Computed values

MACE-MPA-0 (machine-learned potential) gives In2AsP (P3m1, trigonal) a cell volume of 112.3 Å³, a number of atoms in the cell of 4 and a volume per atom of 28.08 Å³.

PBE+D3(BJ) predicts that sinoite (disilicon dinitride oxide) has a unit cell volume (Z = 4) of 236.5 Å³.

EAM (force field) gives W5Ag3 (Immm, orthorhombic) (remark: doubtful: it relaxed to a cell whose proportions differ from the given one's by over 8%) a cell volume (16 atoms) of 269.3 Å³.

r2SCAN+D3(BJ) gives Ga2GeSiO7 (Cm, monoclinic) a volume of the conventional unit cell of 239.9 Å³ and a number of formula units Z of 2.

PET-OMAD-S (machine-learned potential) predicts that HfZr2TiSi4 (Pm, monoclinic) has a unit cell volume (16 atoms) of 263.7 Å³.

r²SCAN gives CsScSn (P63/mmc, hexagonal) a unit-cell volume of 270.4 Å³ and a number of atoms in the cell of 6.

TM predicts that TiTaZnC (R3m, rhombohedral) has a unit cell volume (hexagonal axes) of 166.1 Å³ and a number of atoms in the cell of 12.

PET-OMat-S (machine-learned potential) gives PdPtGe (P63mc, hexagonal) a unit-cell volume of 97.71 Å³ and a number of atoms in the cell of 6.

rigid-ion Morse (force field) gives Zr3GeO8 (Cm, monoclinic) a conventional cell volume (Z = 2) of 318.5 Å³ and a volume per atom of 13.27 Å³.

r2SCAN+rVV10 predicts that K3ScBr6 (R3, rhombohedral) has a unit-cell volume (hexagonal axes) of 1041 Å³ and a number of formula units Z of 3.

r²SCAN predicts that Y2ScSi2 (P4/mbm, tetragonal) has a cell volume (Z = 2) of 223.1 Å³ and a volume per atom of 22.31 Å³.

GGA-PBEsol predicts that MnFe3Co2Ni4 (Pmm2, orthorhombic) (remark: doubtful) has a unit-cell volume (10 atoms) of 105.8 Å³.

DFT-LDA gives TiSnS4 (Imma, orthorhombic) a unit cell volume of 496.0 Å³ and a number of formula units Z of 4.

GGA-PBE gives Cd4SSeTe2 (P3m1, trigonal) a conventional cell volume (8 atoms) of 253.3 Å³.

r²SCAN predicts that SrMg2Sb2 (P-3m1) has a volume of the conventional unit cell (5 atoms) of 152.1 Å³.

r2SCAN+rVV10 gives Li2ZnGeSe2S2 (Pmn21, orthorhombic) a unit cell volume of 341.1 Å³ and a number of atoms in the cell of 16.

rev-vdW-DF2 predicts that BiTe4 (R-3m, rhombohedral) has a volume of the conventional unit cell (hexagonal axes) of 498.0 Å³ and a number of formula units Z of 3.

r²SCAN predicts that Sr9Ca17CdO27 (R3m, rhombohedral) has a cell volume (hexagonal axes, 162 atoms) of 2402 Å³.

PET-OMat-S (machine-learned potential) predicts that SiGe5Sb8 (Pm, monoclinic) has a cell volume of 444.8 Å³ and a number of formula units Z of 1.

r²SCAN predicts that Ga3Ge2 (P2221) has a unit cell volume (80 atoms) of 1709 Å³.

vdW-DF-cx gives W2P (P4/nmm, tetragonal) a cell volume V of 87.30 Å³ and a number of atoms in the cell of 6.

r2SCAN+rVV10 predicts that GaTe (R3m) has a volume of the unit cell (hexagonal axes, 12 atoms) of 364.3 Å³.

rev-vdW-DF2 predicts that Al3B3N5As (Amm2, orthorhombic) has a unit-cell volume (Z = 2) of 283.1 Å³.

PET-OMAD-S+D3(BJ) (machine-learned potential) gives Al4PAsSb2 (P3m1, trigonal) a unit cell volume of 195.3 Å³ and a number of formula units Z of 1.

GGA-PBEsol predicts that BaMgIn3 (I-4m2, tetragonal) has a unit cell volume (Z = 2) of 285.4 Å³.

SevenNet-l3i5 (machine-learned potential) predicts that Ni3PdAu2Zn2 (Fmmm, orthorhombic) has a unit cell volume (32 atoms) of 451.9 Å³ and a volume per atom of 14.12 Å³.

r²SCAN predicts that Y3Pd2Cd4 (C2/m) has a unit cell volume of 411.8 Å³, a number of formula units Z of 2 and a volume per atom of 22.88 Å³.

r2SCAN+rVV10 predicts that Cs2Th2As3 (R-3m, rhombohedral) has a cell volume V (hexagonal axes, 21 atoms) of 834.3 Å³.

r²SCAN predicts that HfTiNb2Si4 (Pm, monoclinic) has a cell volume of 124.4 Å³ and a number of formula units Z of 1.

GGA-PBEsol gives Hf2Zr2Pt3Au (P1, triclinic) a unit cell volume of 296.4 Å³ and a number of atoms in the cell of 16.

r2SCAN+rVV10 predicts that CaIn2As2 (P63/mmc, hexagonal) has a volume of the conventional unit cell (Z = 2) of 264.8 Å³.

GFN1-xTB (tight binding) gives Al4P3As (R3m, rhombohedral) a cell volume V (hexagonal axes) of 516.3 Å³ and a number of formula units Z of 3.